Calculated properties

SrSn4Te5 (Immm) was studied in r2SCAN+rVV10, where its elastic constant (C44) equals 7.3 GPa, its elastic constant (C55) equals 59.0 GPa and its elastic constant (C66) equals 14.6 GPa.
Within r²SCAN, cubic Ta3Zn3N (No. 227) is found to have an elastic constant (C11) of 347 GPa, an elastic constant (C12) of 131 GPa and an elastic constant (C44) of 129 GPa.
monoclinic Pd2Zn6Al (No. 12) was studied in r²SCAN, where its elastic constant (C46) equals 17.9 GPa.
orthorhombic Ba4CaCu2O6(CO3) (No. 38) was studied in r²SCAN, where its elastic constant (C44) equals 36.5 GPa, its elastic constant (C55) equals 29.7 GPa and its elastic constant (C66) equals 14.1 GPa.
tetragonal CaZn6Ga2 (No. 123) was studied in r²SCAN, where its elastic constant (C11) equals 144 GPa, its elastic constant (C12) equals 13.2 GPa, its elastic constant (C13) equals 60.1 GPa, its elastic constant (C33) equals 112 GPa, its elastic constant (C44) equals 42.6 GPa and its elastic constant (C66) equals 24.8 GPa.
Sr5TaN5 (Pbcm) was studied in r²SCAN, where its elastic constant (C44) equals 41.0 GPa, its elastic constant (C55) equals 40.8 GPa and its elastic constant (C66) equals 23.7 GPa.
Within r²SCAN, orthorhombic Sc2RhIrGa4 (No. 38) is found to have an elastic constant (C11) of 137 GPa, an elastic constant (C12) of 119 GPa, an elastic constant (C13) of 98.3 GPa, an elastic constant (C22) of 213 GPa, an elastic constant (C23) of 95.0 GPa and an elastic constant (C33) of 202 GPa.
hexagonal HoNiAl (No. 189) was studied in r²SCAN, where its elastic constant (C11) equals 143 GPa, its elastic constant (C12) equals 67.3 GPa, its elastic constant (C13) equals 94.7 GPa, its elastic constant (C33) equals 129 GPa and its elastic constant (C44) equals 64.4 GPa.
triclinic NiSnOS (No. 2) was studied in r²SCAN, where its elastic constant (C24) equals 5.5 GPa, its elastic constant (C25) equals -0.2 GPa, its elastic constant (C26) equals 3.7 GPa, its elastic constant (C34) equals -4.4 GPa, its elastic constant (C35) equals 0.6 GPa and its elastic constant (C36) equals 3.4 GPa.
Within r²SCAN, tetragonal MgHfWO6 (No. 102) is found to have an elastic constant (C11) of 250 GPa, an elastic constant (C12) of 163 GPa, an elastic constant (C13) of 116 GPa, an elastic constant (C33) of 392 GPa, an elastic constant (C44) of 89.8 GPa and an elastic constant (C66) of 180 GPa.
monoclinic La2Br5 (No. 11) was studied in r2SCAN+rVV10, where its elastic constant (C46) equals -2.9 GPa.
Within r²SCAN, monoclinic Sc6Se2S (No. 14) is found to have an elastic constant (C44) of 55.7 GPa, an elastic constant (C55) of 33.3 GPa, an elastic constant (C66) of 54.4 GPa, an elastic constant (C15) of 0.1 GPa, an elastic constant (C25) of 4.6 GPa and an elastic constant (C35) of -28.1 GPa.
Within r²SCAN, hexagonal YCu2Al3 (No. 191) is found to have an elastic constant (C11) of 198 GPa, an elastic constant (C12) of 51.8 GPa, an elastic constant (C13) of 64.3 GPa, an elastic constant (C33) of 223 GPa and an elastic constant (C44) of 87.6 GPa.
Within r²SCAN, orthorhombic YSc2P3 (No. 71) is found to have an elastic constant (C44) of 52.5 GPa, an elastic constant (C55) of 90.0 GPa and an elastic constant (C66) of 54.1 GPa.
Y4RhSe2S (P2/m) was studied in r²SCAN, where its elastic constant (C44) equals 55.6 GPa, its elastic constant (C55) equals 35.6 GPa, its elastic constant (C66) equals 44.5 GPa, its elastic constant (C15) equals -4.9 GPa, its elastic constant (C25) equals 12.9 GPa and its elastic constant (C35) equals -0.1 GPa.
BaY4In5 (P4/mmm) was studied in r²SCAN, where its elastic constant (C11) equals 57.2 GPa, its elastic constant (C12) equals 50.0 GPa, its elastic constant (C13) equals 42.6 GPa, its elastic constant (C33) equals 72.3 GPa, its elastic constant (C44) equals 40.9 GPa and its elastic constant (C66) equals 44.0 GPa.